Calculated properties

compound; space group; functional; result
tetragonal gallium aluminum nitride Ga4AlN5; I-4m2; HSE06 hybrid DFT; "cell volume 223.4 Å³; number of formula units Z 2; volume per atom 11.17 Å³"
rhombohedral thorium technetium bromide ThTcBr; R-3m; r²SCAN+rVV10; "volume of the conventional unit cell (hexagonal axes) 499.1 Å³; number of formula units Z 6"
C8O4S2; Pnnm; rVV10; "unit cell volume (28 atoms) 392.6 Å³; volume per atom 14.02 Å³"
α-PbO2-type titanium dioxide; -; PET-OMat-S (machine-learned potential); "unit cell volume 126.2 Å³; number of atoms in the cell 12"
V2AlC MAX phase; P63/mmc; HSE06+D3; "unit-cell volume 89.04 Å³; number of atoms in the cell 8"
tetragonal indium aluminum phosphide In4AlP5; I-4m2; PET-OMAD-S (machine-learned potential); "conventional cell volume 486.2 Å³; number of formula units Z 2"
hexagonal molybdenum niobium selenide Mo3NbSe8; P-6m2; rev-vdW-DF2; "unit cell volume (Z = 1) 249.1 Å³; volume per atom 20.76 Å³"
rhombohedral Zr-Ni-Co compound Zr2NiCo3; R-3m; MACE-MPA-0 (machine-learned potential); "volume of the conventional unit cell (hexagonal axes) 249.6 Å³; number of atoms in the cell 18"
rhombohedral thallium cadmium telluride Tl2CdTe2; R-3m; r²SCAN+rVV10; cell volume (hexagonal axes, Z = 3) 474.8 Å³
orthorhombic molybdenum tetrachloride; Cmmm; r²SCAN+rVV10; conventional cell volume (10 atoms) 241.0 Å³
cubic barium iridium nickel oxide Ba2IrNiO6; Fm-3m; r2SCAN meta-GGA; "unit-cell volume 518.8 Å³; number of atoms in the cell 40"
tetragonal copper; I4/mmm; SevenNet-l3i5 (machine-learned potential); "unit cell volume 23.71 Å³; number of atoms in the cell 2"
ScBS2O; Cc; GGA-PBE; "cell volume V 301.0 Å³; number of atoms in the cell 20"
monoclinic yttrium silver telluride YAgTe2; P21/c; r²SCAN+rVV10; "unit cell volume 494.7 Å³; number of atoms in the cell 16; volume per atom 30.92 Å³"
Li3Al2GaO6; C2/m; revPBE; "unit cell volume 211.0 Å³; number of atoms in the cell 24"
trigonal Ga3AlNAs3; P3m1; HSE06 hybrid DFT; "volume of the conventional unit cell 159.2 Å³; number of atoms in the cell 8"